Computed values

At the r2SCAN meta-GGA level, the (101) surface of ZrIn2 [I41/amd] (ending in In over In, In and Zr) shows an outward shift δz of outer In atoms with respect to mid-slab of -0.20 Å.

At the r²SCAN+U level, the (010) surface of MnHfSb2O8 [Cmmm] (ending in 2 O over MnHfSb2O4) shows an outward shift δz of outer O atoms with respect to mid-slab of 0.07 Å.

At the r2SCAN meta-GGA level, the (10-10) facet of hexagonal Ag3F4 [P63/m, #176] (outermost layer Ag, subsurface AgF2) shows an outward shift δz of outer Ag atoms with respect to mid-slab of -0.38 Å.

According to r2SCAN meta-GGA, the (110) facet of B1 hafnium nitride (outermost layer half a plane of HfN, subsurface HfN) has an outward shift δz of outer Hf atoms with respect to mid-slab of -0.21 Å and an outward shift δz of outer N atoms with respect to mid-slab of -0.08 Å.

At the r²SCAN+rVV10 level, the (010) facet of triclinic La(H2PO2)3·H2O [P-1, #2] (outermost layer half a plane of H, subsurface O) shows an outward shift δz of outer H atoms with respect to mid-slab of -0.58 Å.

At the r2SCAN meta-GGA level, the (010) surface of LiSr2Si3 [Fddd] (ending in Li (out of LiSi2) over Si, 2 Si (out of LiSi2), 4 Sr, LiSi2, Si, Si, LiSi2 and 4 Sr) shows an outward shift δz of outer Li atoms with respect to mid-slab of 0.11 Å.

At the r2SCAN meta-GGA level, the (001) facet of tetragonal BaMg2Pt2 [I4/mmm, #139] (outermost layer half a plane of Ba, subsurface Pt) shows an outward shift δz of outer Ba atoms with respect to mid-slab of -0.21 Å.

At the r2SCAN meta-GGA level, the (103) facet of tetragonal Ba2Cu3O6Sm [P4/mmm, #123] (outermost layer O, subsurface O and O) shows an outward shift δz of outer O atoms with respect to mid-slab of -0.56 Å.

According to r²SCAN+rVV10, the (0001) facet of rhombohedral Se2SmTl [R-3m, #166] (outermost layer half a plane of Tl, subsurface Se) has an outward shift δz of outer Tl atoms with respect to mid-slab of -0.38 Å.

At the r2SCAN meta-GGA level, the (100) facet of orthorhombic FeGaMn [Pnma, #62] (outermost layer Mn, subsurface Fe) shows an outward shift δz of outer Mn atoms with respect to mid-slab of -0.06 Å.

At the r2SCAN meta-GGA level, the (10-1) surface of Sr2YOsO6 [P21/c] (ending in O over O and O) shows an outward shift δz of outer O atoms with respect to mid-slab of -0.35 Å.

According to r2SCAN meta-GGA, the (001) surface of MoCo2B4 [Immm] (ending in Co over B) has an outward shift δz of outer Co atoms with respect to mid-slab of -0.10 Å.